Simulation summary

crystal & space group & case & experimental value & method & static relative permittivity \\
\hline
BaCu2SnS4 & P3121 & - & - & r2SCAN & 11.6 \\
ZnSiN2 & No. 122 & (110) in-plane biaxial strain of +2% & - & PBEsol & 10.1 \\
zinc-blende CuBr & - & - & static permittivity 8 (ZnS type) & r2SCAN & 7.3 \\
Cs2CdP2O7 & No. 62 & - & - & r2SCAN & 6.5 \\